DFT results

Compound; Symmetry; System; Method; Result
CrV(P2O7)2; P1; -; r²SCAN+U; heat of formation -2.4 eV/atom
ScC; Pnma; (111) facet; r2SCAN; workfunction 3.0 eV
SrIn2Bi2; Cmcm; -; r²SCAN+rVV10; "main component Vzz of the EFG tensor at Sr 1.97 ×10²¹ V/m²; Sr-site field-gradient asymmetry parameter 0.35; magnitude of e²qQ/h at the Sr site 14.5 MHz; highest pure quadrupole resonance frequency of strontium 2.39 MHz"
Cu2Ge3O8; C2/m; absolute temperature 300 K; r2SCAN; "lattice contribution to the thermal conductivity parallel to a 8.8 W/(m K); b-direction phonon thermal conductivity kph 12 W/(m K); LTC along the c-axis 11 W/(m K)"
W3Se2S4; P3m1; -; r²SCAN+rVV10; "dω_max/dP 3.5 cm-1/GPa; mode Grüneisen parameter of the highest-frequency phonon 0.29; smallest Gruneisen parameter of phonon modes at 50 cm-1 and above 0.13; bulk modulus (K) 36 GPa"
GaAl2N3; Cm; Si at the Ga position (SiGa), 2a site at (0, 0, 0); HSE06; "trap level Et − Ev (+/0) 4.63 eV; trap depth Ec − Et (+/0) 0.05 eV"
Li2CdSiO4; Pmn2_1; -; r2SCAN; "C11 201 GPa; C12 81.3 GPa; C13 79.8 GPa; C22 112 GPa; C23 37.2 GPa; C33 159 GPa"
Ba3CdTa2O9; P-3m1; interstitial H (H_i); r²SCAN with HSE06 band edges; "trap level Et − Ev (+/-) 3.97 eV; trap depth Ec − Et (+/-) 1.13 eV"